Calculated properties

Crystal & Space group & System & Functional & Remark & Result \\
\hline
1T-PdSe2 & #164 & -2% [0001] uniaxial strain & r²SCAN & - & mean transverse strain 0.335 % \\
HfNb2In & #123 & - & HSE06 & - & theoretical band gap 0.00 eV \\
SrTiGeO5 & C2/c & - & r²SCAN & - & hole mass (at 14° from [101]) 1.7 m_e; hole mass (at 10° from [10−1]) 3.7 m_e; hole mass (along b) 11 m_e \\
BaSr2(PO4)2 & R-3m & electrons & r2SCAN with spin–orbit coupling & - & Seebeck coefficient at 600 K (doping 1e+18 per cm³) -700 μV/K; Seebeck coefficient at 600 K (doping 1e+19 per cm³) -501 μV/K; Seebeck coefficient at 600 K (doping 1e+20 per cm³) -304 μV/K; Seebeck coefficient at 600 K (doping 1e+21 per cm³) -116 μV/K \\
Zn2BiVO6 & #2 & point defect Ti(Bi), 1/4 substitution & AK13 & - & net spin moment of the cell 1 μB; largest spin moment on one atom 0.934 μB \\
Sr3B2S6 & #15 & - & r²SCAN & - & bulk modulus 39 GPa \\
Na5LiSbAs & R3m & - & PET-OMat-S (machine-learned potential) & - & lowest optical phonon at the zone centre (negative if imaginary) 45.11 cm⁻¹ \\
AuInGa4 & #12 & - & r²SCAN & - & theoretical band gap with spin-orbit coupling 0.00 eV \\
ordered Nb0.875Ta0.125 & #139 & - & r²SCAN & - & density of states within about 0.2 eV of the Fermi level 1.445 states/eV per atom \\
SrIrZn2Ga & #123 & - & r²SCAN & - & shear modulus 26.1 GPa; Young's modulus 71.0 GPa; Poisson ratio 0.36; density 7.19 g/cm³; hydrostatic bulk modulus 83.5 GPa; universal anisotropy index 54 \\
Cu3Te2 & #155 & - & revTPSS & - & volume 19.0 Å³ per atom \\
CrP3O9 & #14 & - & r2SCAN+U & - & elastic constant (C11) 156 GPa; elastic constant (C12) 21.3 GPa; elastic constant (C13) 25.8 GPa; elastic constant (C22) 98.2 GPa; elastic constant (C23) 19.6 GPa; elastic constant (C33) 122 GPa \\
PbSi3C6 & #8 & P = 10 GPa & GFN1-xTB (tight binding) & - & theoretical band gap 0.00 eV \\
Li4OBr2 & #139 & (100) facet, 9.7 Å thick film & rMS-RPBEl & - & surface ionization energy 5.51 eV \\
film of Ni(111) on orthorhombic perovskite-structured CaSnO3(001) & - & - & r2SCAN+rVV10 with HSE06 band edges & - & electron barrier 0.607 eV \\
HfAuGa & #187 & - & HSE06 with spin–orbit coupling & - & undoped conductivity over relaxation time (a, 300 K) 130 ×10¹⁸ per Ω m s; undoped conductivity over relaxation time (a, 600 K) 130 ×10¹⁸ per Ω m s; undoped conductivity over relaxation time (a, 900 K) 130 ×10¹⁸ per Ω m s; undoped conductivity over relaxation time (c, 300 K) 82 ×10¹⁸ per Ω m s; undoped conductivity over relaxation time (c, 600 K) 83 ×10¹⁸ per Ω m s; undoped conductivity over relaxation time (c, 900 K) 86 ×10¹⁸ per Ω m s \\
Zr3NiIr2Al3 & P-62m & - & r²SCAN & - & absorption of a small sphere in water (400 to 700 nm) 12 μm²/μm³; absorption of a small sphere in water (700 to 1350 nm) 4.1 μm²/μm³ \\
FeAuSb4 & #10 & (110) facet, 9.4 Å thick film & PBEsol & - & work function 4.56 eV \\
SrB2S4 & #14 & point defect Vac(B), Wyckoff 4e, x = 0.47, y = 0.58, z = 0.57 & r2SCAN with HSE06 band edges & further charges may be stable & transition level above valence band (+1/-1) 1.19 eV; transition level below conduction band (+1/-1) 2.64 eV; transition level above valence band (-2/-3) 2.37 eV; transition level below conduction band (-2/-3) 1.46 eV \\
LaCrGe3 & P63/mmc & - & r²SCAN & - & elastic constant (C11) 186 GPa; elastic constant (C12) 55.5 GPa; elastic constant (C13) 28.7 GPa; elastic constant (C33) 122 GPa; elastic constant (C44) 46.9 GPa \\
AgScSe2 & #164 & electrons & r2SCAN with spin–orbit coupling & The undoped crystal's own electrons and holes change the coefficient by 10 μV/K or more up to 10¹⁸ per cm³ at 900 K, and the second set's often at heavier doping and lower temperature too. Those values hang on the gap, and on giving electrons and holes the same relaxation time. r2SCAN usually makes a gap too narrow. HSE06 gives these bands a gap of 1.38 eV & Seebeck coefficient at 300 K (doping 1e+18 per cm³) -550 μV/K; Seebeck coefficient at 300 K (doping 1e+19 per cm³) -354 μV/K; Seebeck coefficient at 300 K (doping 1e+20 per cm³) -172 μV/K; Seebeck coefficient at 300 K (doping 1e+21 per cm³) -61 μV/K \\
CuHg2AlS4 & #82 & point defect Mg(Cu), defect formation energy minimized over growth conditions & r2SCAN with HSE06 band edges & - & formation energy with Fermi level in mid gap -0.08 eV \\
NaSn2(PO4)3 & #167 & point defect Vac(O), Wyckoff position 36f (0.02, 0.19, 0.91) & r2SCAN with HSE06 band edges & further charges may be stable & transition level above valence band (+2/0) 2.34 eV; transition level below conduction band (+2/0) 3.02 eV \\
CuWO3F2 & P21/m & - & r²SCAN & - & distance to the next valence band of its spin 0.00 eV \\